r2SCAN+rVV10 gives the CaF₂ (111)/WSi₂ (110) interface (remark: an idealized interface; this method failed its lab check) an inverse areal capacitance of the interface with ions free to relax of -2.7 m²/F and an interface contribution to EOT (relaxed ions) of -0.9 Å.

r2SCAN+rVV10 predicts that P21/c HfO2(10-1) on Im-3m Fe(110) (remark: an idealized interface; this method failed its lab check) has an inverse areal capacitance of the interface with ions free to relax of -0.2 m²/F and an interface contribution to EOT (relaxed ions) of -0.1 Å.

r2SCAN+rVV10 gives the TiO₂ (101) (I4₁/amd)/RuO₂ (100) interface (remark: it rests on a soft mode; an idealized interface; this method failed its lab check) an inverse areal capacitance of the interface with ions free to relax of 1.0 m²/F and an interface contribution to EOT (relaxed ions) of 0.4 Å.

r2SCAN+rVV10 predicts that the cubic HfO₂ (110) (distorted by relaxation)/Pt (110) interface, which rearranged (remark: it rests on a soft mode; an idealized interface; this method failed its lab check) has an inverse areal capacitance of the interface with ions free to relax of -0.5 m²/F and an interface contribution to EOT (relaxed ions) of -0.2 Å.

r2SCAN+rVV10 predicts that Fm-3m SrF2(110) on I41/amd Mo2N(001) (remark: an idealized interface; this method failed its lab check) has an inverse areal capacitance of the interface with ions free to relax of -3.5 m²/F and an interface contribution to EOT (relaxed ions) of -1.2 Å.